Simulation summary

At the PBEsol level, AuCuSi [F-43m, No. 216] shows a mean atomic volume of 15.6 Å^3/atom.

According to HSE06, monoclinic Ba2O4Ti has a calculated E_gap of 5.74 eV.

At the r2SCAN level, the C_{O}–Sn_{Hf} complex in monoclinic HfO2 [P21/c, No. 14] (remark: some electrons of C_O–Sn_Hf(-4) may be the host's own) shows a metastable (-3/-4) charge transition level above the VBM of 4.65 eV.

At the r2SCAN + SOC level, holes in RbSb2 [C2/m] (remark: The undoped crystal's own electrons and holes change the coefficient by 10 μV/K or more up to 10¹⁸ per cm³ at 600 K and up to 10¹⁹ at 900 K, and the second set's often at heavier doping and lower temperature too. Those values, of which some even have their sign reversed, hang on the gap, and on giving electrons and holes the same relaxation time. r2SCAN usually makes a gap too narrow. HSE06 gives these bands a gap of 0.83 eV) shows an absolute Seebeck coefficient S(T = 600 K) at doping level N = 1e+18 cm⁻³ of 495 μV K⁻¹, an absolute Seebeck coefficient S(T = 600 K) at doping level N = 1e+19 cm⁻³ of 348 μV K⁻¹, an absolute Seebeck coefficient S(T = 600 K) at doping level N = 1e+20 cm⁻³ of 166 μV K⁻¹ and an absolute Seebeck coefficient S(T = 600 K) at doping level N = 1e+21 cm⁻³ of 47 μV K⁻¹.

According to r2SCAN+rVV10 with independent particles and HSE06's gap, Hg3ZnS4 [P-43m] (gap: HSE06, wavelength: 589, thickness: 500) has a spread of the absorption onset energy E_onset between polarisations of 0.00 eV, an α(589 nm) of 8.69 per μm, a photovoltaic efficiency limit for an absorber thickness of 500 nm of 31.2 % and an ε∞ (IPA) of 7.56.

At the r2SCAN level, AsLaRh [I41md, No. 109] (remark: metallic, and in good metals electrons carry most of the heat) shows an electronic heat conductivity λe at 300 K by the Wiedemann–Franz–Lorenz law of 8.8 W/(m K), a ratio of bulk to shear moduli (K/G) of 3.56, a speed of longitudinal sound waves of 4.42 km s⁻¹, a shear wave velocity of 2.00 km s⁻¹, a vm of 2.25 km s⁻¹, a ΘD of 239 K and a lower limit of lattice thermal conductivity of 0.60 W/(m K).

At the SevenNet-0 (machine-learned potential) level, InNb2O6 [C2/m, No. 12] (P = 4 GPa) shows a mean atomic volume of 13.2 Å^3/atom.

At the r2SCAN+rVV10 level, Ba3Cu2Mg2Sb4 [P-3m1, No. 164] shows a calculated SOC-corrected minimum direct gap of 0.79 eV.

At the OFR2 level, Ni2Si [P-62m, No. 189] shows a calculated E_gap of 0.00 eV. In experiments on Ni2Si (Pnma), the band gap is 0 eV (metallic, no gap).

At the r2SCAN level, HfPt [Pnma, No. 62] shows a PDOS(EF) of hafnium 5d orbitals per eV per atom of Hf of 0.75 and a PDOS(EF) of platinum 5d orbitals per eV per atom of Pt of 0.11.

At the r2SCAN shifted to the HSE06 gap level, Cd2P2O7 [P-1] shows a n(589 nm) nearly ⊥ ab of 1.72, an index of refraction at 589 nm along a principal axis tilted 10° from b of 1.74 and a principal refractive index at 589 nm (20° from a) of 1.74.

According to HSE06 + SOC, valence-band holes in monazite-type CaO4S [P21/c, No. 14] (remark: The holes are so heavy that they may hop rather than move in bands, which the calculation assumes) has an absolute Seebeck coefficient S(T = 900 K) at doping level N = 1e+18 cm⁻³ of 836 μV K⁻¹, an absolute Seebeck coefficient S(T = 900 K) at doping level N = 1e+19 cm⁻³ of 638 μV K⁻¹, an absolute Seebeck coefficient S(T = 900 K) at doping level N = 1e+20 cm⁻³ of 440 μV K⁻¹ and an absolute Seebeck coefficient S(T = 900 K) at doping level N = 1e+21 cm⁻³ of 241 μV K⁻¹.

At the PBEsol level, CuRu [P4/mmm, No. 123] shows a ΔHf of 0.39 eV/atom.

At the r2SCAN level, Fe6MnP4 [P-6m2, No. 187] shows a resistivity–mean free path product along the worst axis of 24.9 ×10⁻¹⁶ Ω m² and a current spin polarisation P of 51 %.

At the HSE06 + SOC level, valence-band holes in La2O4SeSi [Pbcm, No. 57] shows an absolute Seebeck coefficient S(T = 900 K) at doping level N = 1e+18 cm⁻³ of 734 μV K⁻¹, an absolute Seebeck coefficient S(T = 900 K) at doping level N = 1e+19 cm⁻³ of 536 μV K⁻¹, an absolute Seebeck coefficient S(T = 900 K) at doping level N = 1e+20 cm⁻³ of 337 μV K⁻¹ and an absolute Seebeck coefficient S(T = 900 K) at doping level N = 1e+21 cm⁻³ of 135 μV K⁻¹.

At the r2SCAN+rVV10 level, K2VSe3 [P-1] shows an avg. Bader charge (K) of 0.82 e, an avg. Bader charge (V) of 1.37 e and an avg. Bader charge (Se) of -1.00 e.